Simulation summary

Crystal	Space group	Method	Remark	Net moment [μB/formula unit]
LiGe2N3	Cmc21	HSE06+D3	-	0.00
Sr3W2O9	R-3c	r2SCAN+rVV10	-	0.00
trigonal Mg<sub>3</sub>Tl<sub>2</sub>Te<sub>4</sub>	P-3m1	r2SCAN+rVV10	-	0.00
cubic Co<sub>3</sub>Si	Pm-3m	HSE06	-	5.12
BaNi2Sb2	C2/m	r2SCAN	-	0.00
tetragonal SrBaF<sub>4</sub>	I4<sub>1</sub>/amd	r2SCAN	-	0.00
rhombohedral NbNaN<sub>2</sub>	R-3m	r2SCAN	-	0.00
1T-chromium ditelluride	P-3m1	LDA	-	2.39
hexagonal Sn<sub>6</sub>Mn<sub>6</sub>Mg	P6/mmm	PBEsol	other calculations of this phase find no net moment	13.25
trigonal ZrNa<sub>2</sub>Se<sub>2</sub>	P-3m1	r2SCAN+rVV10	-	0.00
orthorhombic BiCaLi	Pnma	r2SCAN	-	0.00
La2Ge2Br	I41/amd	r2SCAN	-	0.00
hexagonal FeMnAs	P-62m	r2SCAN	other calculations of this phase find no net moment	4.81
hexagonal Pt<sub>2</sub>SrP	P6<sub>2</sub>22	r2SCAN	-	0.00
orthorhombic ZnCu<sub>2</sub>NiSb<sub>2</sub>	Pmm2	r2SCAN	-	0.00
orthorhombic MnCoSi	Pnma	PBEsol	-	3.25